First-principles data

DFT-PBEsol gives Tl2GeCl5Br in I4mm a unit cell volume (18 atoms) of 465.2 Å³.
r2SCAN+U predicts that UMn$_{2}$CdO$_{6}$ in R3, No. 146 has a cell volume V (hexagonal axes, Z = 3) of 392.7 Å³.
DFT (r2SCAN) predicts that ScGd$_{2}$C$_{2}$I in P$\bar{3}$m1, No. 164 has a cell volume V of 120.1 Å³ and a number of atoms in the cell of 6.
PET-OMAD-S (machine-learned potential) gives GeSi$_{4}$C in Cm, No. 8 a unit cell volume (Z = 2) of 199.2 Å³.